{"compound": "Nb3Ni/amorphous Al2O3", "method": "r2SCAN with HSE06 band edges", "remark": "a learned potential made the glass; doubtful", "barrier height Φ_Bp [eV]": 4.484}
{"compound": "amorphous Ge0.9Ta0.1O1.76N0.2 on a GaN substrate", "method": "r2SCAN with hybrid band edges", "remark": "a learned potential made the glass", "hole tunneling barrier [eV]": 1.484}
{"compound": "largely disordered SrTi/amorphous Al2O3, with 7 O/nm² at the interface", "method": "r2SCAN with HSE06 band edges", "remark": "a learned potential made the glass; doubtful", "barrier height Φ_Bp [eV]": 5.144}
{"compound": "LaNb on amorphous SiO2", "method": "r2SCAN with HSE06 band edges", "remark": "a learned potential made the glass; doubtful", "barrier height Φ_Bp [eV]": 6.153}
{"compound": "Ir3Ta/amorphous ZrO2", "method": "r2SCAN with HSE06 band edges", "remark": "a learned potential made the glass; doubtful", "barrier height Φ_Bp [eV]": 3.40}
{"compound": "crystalline Zr3MoN4/amorphous Al2O3, with 7 O/nm² at the interface", "method": "r2SCAN with HSE06 band edges", "remark": "a learned potential made the glass; doubtful", "barrier height Φ_Bp [eV]": 3.091}
{"compound": "crystalline Ta3Ni/amorphous ZrO2, with 2 O/nm² at the interface", "method": "r2SCAN with HSE06 band edges", "remark": "a learned potential made the glass; doubtful", "barrier height Φ_Bp [eV]": 4.135}
{"compound": "amorphous Al0.5Y0.5O1.29N0.14 on GaN", "method": "r2SCAN with hybrid band edges", "remark": "a learned potential made the glass", "hole tunneling barrier [eV]": 0.594}
{"compound": "Ti3Tc/amorphous Al2O3", "method": "r2SCAN with HSE06 band edges", "remark": "a learned potential made the glass; doubtful", "barrier height Φ_Bp [eV]": 4.60}
{"compound": "Ga/amorphous HfSiO4", "method": "r2SCAN with HSE06 band edges", "remark": "a learned potential made the glass; doubtful", "barrier height Φ_Bp [eV]": 4.53}
{"compound": "amorphous La0.7Hf0.3O1.41N0.16 on a 4H-SiC substrate", "method": "r2SCAN with hybrid band edges", "remark": "a learned potential made the glass", "hole tunneling barrier [eV]": 0.864}
{"compound": "amorphous Sr0.8Y0.2O1.1 on a GaN substrate", "method": "r2SCAN with hybrid band edges", "remark": "a learned potential made the glass", "hole tunneling barrier [eV]": 0.174}